Calculated properties

| Compound | Method | Remark | Result | experimental value |
|---|---|---|---|---|
| Im-3m Ta(110) on 4H SiC(10-10) | r2SCAN+rVV10 | this method failed a lab check: work of separation | work of separation W_sep 3.98 J/m^2 | - |
| sodium yttrium sulfide (0001) on an YCuS2 (001) substrate | r2SCAN+rVV10 | - | work of separation W_sep 0.548 J/m^2; minimum distance across the interface d_min 2.23 Å; interface dipole -1.77 eV | - |
| silver bromide (100) on a barium magnesium niobate (01-11) substrate | r2SCAN+rVV10 | - | work of separation W_sep 0.907 J/m^2; minimum distance across the interface d_min 2.68 Å; interface dipole 0.768 eV | - |
| silicon carbide (10−10) (4H structure)/aluminum (001) interface | r2SCAN+rVV10 | this method failed its lab check | work of separation W_sep 2.90 J/m^2; interfacial work of adhesion (bounded above by 2γ of the metal) 2.39 J/m^2; contact angle θ 0 degrees | Al on SiC: work of adhesion = 1.45 J/m² (1373 K, liquid metal) |
| Pm-3m ZrRh3(100) on I-42m Cu2ZnSiTe4(001) | r2SCAN+rVV10 | this method failed a lab check: work of separation | work of separation W_sep 2.06 J/m^2 | - |
| t-ZrO2 (100) on an indium phosphate (011) substrate | r2SCAN+rVV10 | - | work of separation W_sep 1.15 J/m^2; minimum distance across the interface d_min 2.03 Å; interface dipole -1.26 eV | - |
| sodium yttrium sulfide (0001) on a BaAgP (0001) substrate | r2SCAN+rVV10 | - | work of separation W_sep 1.26 J/m^2; minimum distance across the interface d_min 2.80 Å; interface dipole -0.824 eV | - |
| rhenium (10-11) on a selenium dioxide (100) substrate | r2SCAN+rVV10 | this method failed a lab check: work of separation | work of separation W_sep 3.82 J/m^2 | - |
| LuIr2 (111) on a copper (111) substrate | r2SCAN+rVV10 | - | work of separation W_sep 3.42 J/m^2; minimum distance across the interface d_min 2.47 Å; Φ(film) − Φ(substrate) -0.902 eV | - |
| I-42m Ag2BaGeS4(001) on Pnma Ca2Sn(100) | r2SCAN+rVV10 | - | work of separation W_sep 1.08 J/m^2; minimum distance across the interface d_min 2.55 Å; interface dipole 1.16 eV | - |
| niobium pentoxide (100) on a Sr4P2O (101) substrate | r2SCAN+rVV10 | - | work of separation W_sep 1.87 J/m^2; minimum distance across the interface d_min 2.36 Å; interface dipole 2.45 eV | - |
| tantalum disilicide (0001) on a lanthanum oxyselenide (0001) substrate | r2SCAN+rVV10 | this method failed a lab check: work of separation | work of separation W_sep 1.56 J/m^2 | - |
| I4/mmm In(101) on R-3m Sb2Te2Se(0001) | r2SCAN+rVV10 | this method failed a lab check: work of separation | work of separation W_sep 0.42 J/m^2 | - |
| Pnma BaSi2O5(100) on R-3m RbLuO2(10-14) | r2SCAN+rVV10 | - | work of separation W_sep 0.72 J/m^2; minimum distance across the interface d_min 2.49 Å; interface dipole -0.57 eV | - |
| magnesium (10-10) on a scandium monogermanide (111) substrate | r2SCAN+rVV10 | - | work of separation W_sep 1.43 J/m^2; minimum distance across the interface d_min 2.64 Å; Φ(film) − Φ(substrate) -0.530 eV | - |
| R-3m PtCoO2(01-12) on P-1 Nb2Se9(010) | r2SCAN+rVV10 | this method failed a lab check: work of separation | work of separation W_sep 1.11 J/m^2 | - |
| zirconia (−111) (baddeleyite structure)/vanadium (110) interface | r2SCAN+rVV10 | this method failed a lab check: a work of adhesion's change between two substrates | work of separation W_sep 2.62 J/m^2; interfacial work of adhesion (bounded above by 2γ of the metal) 2.62 J/m^2; contact angle θ 95.9 degrees | - |
| Ba3W2O9 (01-12) on a Mg3Nb6O11 (11-20) substrate | r2SCAN+rVV10 | - | work of separation W_sep 1.95 J/m^2; minimum distance across the interface d_min 2.02 Å; interface dipole -0.554 eV | - |
| calcium sulfide (100) on a Sb2AsS2 (20-1) substrate | r2SCAN+rVV10 | - | work of separation W_sep 0.398 J/m^2; minimum distance across the interface d_min 3.11 Å; interface dipole -0.473 eV | - |
| zinc silicon arsenide (110) on a gallium arsenide (110) substrate | r2SCAN+rVV10 | - | ideal work of separation 1.71 J/m^2; closest atomic contact across the interface 2.39 Å; interface dipole 0.10 eV | - |
| bismuth oxyiodide (001) on a magnesium indium sulfide (100) substrate | r2SCAN+rVV10 | - | work of separation W_sep 0.18 J/m^2; minimum distance across the interface d_min 3.47 Å; interface dipole -0.28 eV | - |
| Fm-3m GeTe(111) on R-3m BaTiF6(11-20) | r2SCAN+rVV10 | - | work of separation W_sep 0.21 J/m^2; minimum distance across the interface d_min 2.67 Å; interface dipole -0.06 eV | - |
| PdCoO2 (0001) on a neodymium antimonide (100) substrate, lattice match 2 | r2SCAN+rVV10 | - | work of separation W_sep 3.27 J/m^2; minimum distance across the interface d_min 2.51 Å; Φ(film) − Φ(substrate) 0.564 eV | - |
| Ti-terminated Ti2AlC (0001) (211 MAX structure)/thallium (0001) interface | r2SCAN+rVV10 | - | work of separation W_sep 2.36 J/m^2; interfacial work of adhesion (bounded above by 2γ of the metal) 0.94 J/m^2; contact angle θ 0 degrees; equilibrium interface separation d_eq 2.51 Å | - |
| Re(0001) on ZnF2(100) (rutile structure) | r2SCAN+rVV10 | the interface didn't stay intact; this method failed a lab check: a work of adhesion's change between two substrates | work of separation W_sep 0.89 J/m^2; interfacial work of adhesion (bounded above by 2γ of the metal) 0.89 J/m^2; contact angle θ 136 degrees | - |
| Fd-3m HfW2(110) on Cmce BaSiN2(010) | r2SCAN+rVV10 | this method failed a lab check: work of separation | work of separation W_sep 1.83 J/m^2 | - |
| Pm-3m YB6(111) on Pm-3m BaMoO3(111) | r2SCAN+rVV10 | - | work of separation W_sep 3.00 J/m^2; minimum distance across the interface d_min 2.35 Å; Φ(film) − Φ(substrate) 0.33 eV | - |
| aluminum phosphide (111)A on a gallium phosphide (111)B substrate, lattice match 3 | r2SCAN+rVV10 | - | work of separation W_sep 3.03 J/m^2; minimum distance across the interface d_min 2.35 Å; interface dipole -0.628 eV | - |
| gallium phosphide (110) on a red lead (100) substrate | r2SCAN+rVV10 | - | work of separation W_sep 1.56 J/m^2; minimum distance across the interface d_min 1.57 Å; interface dipole -0.11 eV | - |
| titanium nitride (100) on a cadmium tin arsenide (100) substrate | r2SCAN+rVV10 | this method failed a lab check: work of separation | work of separation W_sep 0.682 J/m^2 | - |
| zinc thioaluminate (100) on a hexagonal cadmium sulfide (11-20) substrate | r2SCAN+rVV10 | - | work of separation W_sep 0.871 J/m^2; minimum distance across the interface d_min 2.30 Å; interface dipole 0.540 eV | - |
| titanium diantimonide (110) on a triclinic HZO (110) [baddeleyite (110)] substrate | r2SCAN+rVV10 | this method failed a lab check: work of separation | work of separation W_sep 0.98 J/m^2 | - |